DFT results

When tetragonal Cu2GaAlSe4 in I-42m is calculated with r²SCAN, the mean longitudinal optical phonon energy is 34 meV.
We ran r2SCAN+U+rVV10 on FeSO4·4H2O in P21/c and found that its hull distance is 0.0 meV atom⁻¹ and its ρ is 2.40 g/cc. Experimentally, it has a density of 2.29 g/cm³ (rozenite, calculated from unit cell, X-ray).
When orthorhombic Cs2KPtO2 in Pnnm is calculated with r2SCAN+rVV10, the average Cs Bader charge is 0.75 e, the average K Bader charge is 0.83 e, the average Pt Bader charge is 0.02 e and the average O Bader charge is -1.18 e.
We ran r2SCAN+U on cubic Ba2CrTaO6 in Fm-3m and found that its maximum phonon frequency is 793 cm^-1, its mean phonon frequency is 322 cm^-1, its Debye temperature θD from the average phonon frequency is 617 K, its largest gap in the vibrational density of states (VDOS) is 91 cm^-1, its zero-point energy (ZPE) is 59.8 meV atom⁻¹ and its gravimetric heat capacity at constant volume (298 K) is 0.331 J/g·K.
When valence-band holes in trigonal Mg2ZnP2 in P3m1 is calculated with HSE06 + spin-orbit coupling, the maximum power factor divided by relaxation time at 300 K with a Seebeck coefficient magnitude of at least 100 μV/K is 4.9 ×10¹⁰ W/(m K² s) and the maximum power factor divided by relaxation time at 600 K with a Seebeck coefficient magnitude of at least 100 μV/K is 30 ×10¹⁰ W/(m K² s).
We ran GGA-PBEsol on La2Y in P63/mcm and found that its K0 is 32 GPa.
We ran optB88-vdW on Cu3Au-type MnNi3 (ε_biax = +1.6% in the (001) plane) and found that its electronic DOS in a window of about ±0.2 eV centered on the Fermi energy is 1.081 states/eV per atom, its mean Fermi velocity ⟨vF⟩ is 2.468 10⁵ m/s, its spin polarisation near the Fermi level is 2.08 %, its largest local spin magnetic moment μ_spin is 3.202 μB, its ΔE vs. the undeformed cell is 3.728 meV atom⁻¹ and its mean in-plane normal stress in the tension-positive convention is 3.314 GPa. In experiments on unstrained MnNi3 (Pm-3m), the ordered moment is 3.2 μB (for Mn, ordered alloy).
When tetragonal LaMg4Si2 in P42/mnm is calculated with r²SCAN, the second-order elastic constant C11 is 109 GPa, the second-order elastic constant C12 is 27.5 GPa, the second-order elastic constant C13 is 35.1 GPa, the second-order elastic constant C33 is 127 GPa, the second-order elastic constant C44 is 47.4 GPa and the second-order elastic constant C66 is 43.6 GPa.
We ran r²SCAN on tetragonal Cu9Al2Ge in P4/mmm and found that its worst-axis ρ0λ is 9.81 ×10⁻¹⁶ Ω m².
When MnPd5 in Cmmm is calculated with MACE-MPA-0 (machine-learned potential) (remark: without LO-TO splitting), the highest optical phonon frequency at Γ is 196 cm^-1.
When the 189Os Mössbauer spectrum of Sr2CrOsO6 in R-3 is calculated with r²SCAN, the Os Mössbauer isomer shift with respect to the ¹⁸⁹Ir source is 0.10 mm/s.
When orthorhombic RbNbS3 in Cmc21 is calculated with HSE06, the calculated Eg is 0.17 eV.
We ran r²SCAN on monoclinic Ca3CuGa3 in C2/m and found that its average volume per atom is 23.3 A^3/atom.
We ran PET-OMat-S (machine-learned potential) on tetragonal NbTiZnIn in P4mm and found that its K0 is 116 GPa.
We ran HSE06 on a (311)-oriented surface of cubic PtAg3 in Pm-3m (slab thickness = 3.6 Å) (remark: doubtful) and found that its electronic DOS in a window of about ±0.2 eV centered on the Fermi energy is 0.269 states/eV per atom.
We ran full matrix elements in PBEsol, on HSE06's bands on Zr2N2Se in P63/mmc and found that its hole mobility μh (full matrix elements) is 170 cm²/(V s).